crystal	space group	theory	result
Ti-Nb-Mo-Al compound Ti4NbMoAl2	Amm2, no. 38	DFT (r2SCAN)	unit cell volume (16 atoms) 261.1 Å³; volume per atom 16.32 Å³
Ce-Pd-Ga compound CePd2Ga3	P6/mmm, no. 191	DFT (r2SCAN)	cell volume (Z = 1) 107.6 Å³; volume per atom 17.94 Å³